First-principles data

formula & space group & functional & remark & result \\
\hline
Sr$_{3}$Ga$_{3}$Ge$_{2}$SbO$_{14}$ & P321 & r2SCAN & signs depend on the cell's orientation & electrooptic constant r$_{11}$ 0.94 pm/V; electrooptic constant r$_{41}$ 0.42 pm/V \\
Ga$_{3}$AlN$_{4}$ & Cm & r2SCAN & signs depend on the cell's orientation & electrooptic constant r$_{11}$ 0.51 pm/V; electrooptic constant r$_{51}$ 0.49 pm/V; electrooptic constant r$_{21}$ -0.40 pm/V; electrooptic constant r$_{13}$ 0.36 pm/V; electrooptic constant r$_{62}$ -0.22 pm/V \\
silicon dioxide (SiO$_{2}$) & Cc & r2SCAN & signs depend on the cell's orientation & electrooptic constant r$_{42}$ 0.12 pm/V; electrooptic constant r$_{51}$ -0.10 pm/V; electrooptic constant r$_{13}$ -0.10 pm/V; electrooptic constant r$_{33}$ -0.01 pm/V \\
BiAlO$_{3}$ & Pmc2$_{1}$ & r2SCAN & signs depend on the cell's orientation & electrooptic constant r$_{51}$ 9.84 pm/V; electrooptic constant r$_{33}$ 8.51 pm/V; electrooptic constant r$_{42}$ 5.99 pm/V; electrooptic constant r$_{23}$ 4.89 pm/V; electrooptic constant r$_{13}$ 2.72 pm/V \\
CsC4O3SF9 & P21 & r2SCAN and r2SCAN+rVV10 & signs depend on the cell's orientation & electrooptic constant r$_{32}$ -0.39 pm/V; electrooptic constant r$_{43}$ -0.24 pm/V; electrooptic constant r$_{63}$ -0.20 pm/V; electrooptic constant r$_{41}$ 0.09 pm/V; electrooptic constant r$_{61}$ -0.08 pm/V; electrooptic constant r$_{12}$ 0.05 pm/V \\
Rb$_{2}$LiPO$_{4}$ & Cmc2$_{1}$ & r2SCAN & signs depend on the cell's orientation & electrooptic constant r$_{33}$ 1.45 pm/V; electrooptic constant r$_{51}$ -1.44 pm/V; electrooptic constant r$_{13}$ -1.42 pm/V; electrooptic constant r$_{42}$ 0.38 pm/V; electrooptic constant r$_{23}$ 0.19 pm/V \\
ZnGaAlTeSe$_{3}$ & P1 & r2SCAN and r2SCAN+rVV10 & signs depend on the cell's orientation & electrooptic constant r$_{51}$ 0.52 pm/V; electrooptic constant r$_{42}$ -0.51 pm/V; electrooptic constant r$_{31}$ -0.49 pm/V; electrooptic constant r$_{22}$ -0.32 pm/V; electrooptic constant r$_{62}$ -0.18 pm/V; electrooptic constant r$_{21}$ -0.16 pm/V \\
CdBeO$_{2}$ & I$\bar{4}$2d & r2SCAN & signs depend on the cell's orientation & electrooptic constant r$_{63}$ 2.02 pm/V; electrooptic constant r$_{41}$ 2.02 pm/V \\
ordered CdTe$_{0.25}$Se$_{0.25}$S$_{0.5}$ & I$\bar{4}$2m & r2SCAN and r2SCAN+rVV10 & signs depend on the cell's orientation & electrooptic constant r$_{41}$ -3.49 pm/V; electrooptic constant r$_{63}$ -3.42 pm/V \\
Cu$_{3}$TaSe$_{3}$S & R3m & r2SCAN & signs depend on the cell's orientation & electrooptic constant r$_{22}$ -0.77 pm/V; electrooptic constant r$_{33}$ 0.75 pm/V; electrooptic constant r$_{51}$ -0.27 pm/V; electrooptic constant r$_{13}$ -0.19 pm/V \\
CaMg$_{2}$WN$_{4}$ & Pmn2$_{1}$ & r2SCAN & signs depend on the cell's orientation & electrooptic constant r$_{13}$ -1.14 pm/V; electrooptic constant r$_{51}$ -0.90 pm/V; electrooptic constant r$_{33}$ 0.63 pm/V; electrooptic constant r$_{42}$ -0.54 pm/V; electrooptic constant r$_{23}$ -0.51 pm/V \\
Ag$_{3}$SnF$_{7}$ & Cm & r2SCAN & signs depend on the cell's orientation & electrooptic constant r$_{53}$ -0.84 pm/V; electrooptic constant r$_{31}$ 0.64 pm/V; electrooptic constant r$_{13}$ -0.62 pm/V; electrooptic constant r$_{33}$ -0.25 pm/V \\
MgZnSe$_{2}$ & Pmn2$_{1}$ & r2SCAN and r2SCAN+rVV10 & signs depend on the cell's orientation & electrooptic constant r$_{13}$ 1.66 pm/V; electrooptic constant r$_{51}$ 1.47 pm/V; electrooptic constant r$_{23}$ -1.29 pm/V; electrooptic constant r$_{42}$ -1.26 pm/V; electrooptic constant r$_{33}$ 0.05 pm/V \\
BaSr$_{3}$Bi$_{2}$O & I4mm & r2SCAN and r2SCAN+rVV10 & signs depend on the cell's orientation & electrooptic constant r$_{13}$ -3.05 pm/V; electrooptic constant r$_{33}$ 2.45 pm/V; electrooptic constant r$_{51}$ -2.31 pm/V \\
cristobalite-type boron arsenate & I$\bar{4}$ & r2SCAN & signs depend on the cell's orientation & electrooptic constant r$_{13}$ -1.60 pm/V; electrooptic constant r$_{63}$ -1.48 pm/V; electrooptic constant r$_{51}$ -1.32 pm/V; electrooptic constant r$_{41}$ -1.32 pm/V \\
Sr$_{2}$Si$_{5}$N$_{8}$ & Pmn2$_{1}$ & r2SCAN & signs depend on the cell's orientation & electrooptic constant r$_{23}$ 0.73 pm/V; electrooptic constant r$_{13}$ 0.55 pm/V; electrooptic constant r$_{33}$ -0.50 pm/V; electrooptic constant r$_{42}$ 0.30 pm/V; electrooptic constant r$_{51}$ -0.08 pm/V \\